Computed values

Sn2Cu (Fm-3m, no. 225), lattice fixed to that of IrSn2 / vdW-DF-C09 / polycrystalline longitudinal sound velocity 3.501 km/s / polycrystalline transverse sound velocity 1.086 km/s / θD^el 131.9 K
In6AuCuLa2 (Amm2, no. 38) / r2SCAN meta-GGA / polycrystalline longitudinal sound velocity 3.633 km/s / polycrystalline transverse sound velocity 1.856 km/s / θD^el 212.4 K
ZrHf5S3 (R3, no. 146) / GGA-PBEsol / polycrystalline longitudinal sound velocity 4.587 km/s / polycrystalline transverse sound velocity 2.373 km/s / θD^el 296.7 K
BiCdLi (F-43m, no. 216) / PET-OMAD-S (machine-learned potential) / polycrystalline longitudinal sound velocity 2.964 km/s / polycrystalline transverse sound velocity 1.594 km/s / θD^el 178.6 K
Mo3Cu (Pm-3n) / EAM (force field) / polycrystalline longitudinal sound velocity 5.881 km/s / polycrystalline transverse sound velocity 3.190 km/s / θD^el 425.1 K
Sn2VHfO8 (Immm, no. 71) / GGA-PBEsol / polycrystalline longitudinal sound velocity 6.860 km/s / polycrystalline transverse sound velocity 3.623 km/s / θD^el 531.5 K
CuBe5 (F-43m, no. 216) / MACE-MPA-0 (machine-learned potential) / polycrystalline longitudinal sound velocity 9.537 km/s / polycrystalline transverse sound velocity 6.030 km/s / θD^el 974.6 K
BiCaNa (F-43m, no. 216) / PET-OMat-S+D3(BJ) (machine-learned potential) / polycrystalline longitudinal sound velocity 3.150 km/s / polycrystalline transverse sound velocity 1.787 km/s / θD^el 182.9 K
Mo7NbC4 (P3m1, no. 156) / GGA-PBEsol / polycrystalline longitudinal sound velocity 7.349 km/s / polycrystalline transverse sound velocity 4.133 km/s / θD^el 591.1 K
Al3Co3Ru3ZrHf2 (Imm2, no. 44) / GGA-PBEsol / polycrystalline longitudinal sound velocity 5.868 km/s / polycrystalline transverse sound velocity 3.249 km/s / θD^el 445.4 K
Sn3Ir3Ru3In2Mg (Imm2, no. 44) / GGA-PBEsol / polycrystalline longitudinal sound velocity 4.889 km/s / polycrystalline transverse sound velocity 2.568 km/s / θD^el 338.8 K
SnInTa6 (Pm-3, no. 200) / SevenNet-l3i5 (machine-learned potential) / polycrystalline longitudinal sound velocity 3.976 km/s / polycrystalline transverse sound velocity 1.678 km/s / θD^el 211.9 K